| Formula | Symmetry | Case | Theory | Lattice contribution to the thermal conductivity parallel to a [W/(m·K)] | Lattice thermal conductivity κl in the b direction [W/(m·K)] | c-axis lattice thermal conductivity [W/(m·K)] |
|---|---|---|---|---|---|---|
| CuPt-ordered InAs₀.₅P₀.₅ | R3m | calculated at 600 K | r²SCAN+rVV10 | 12 | 12 | 12 |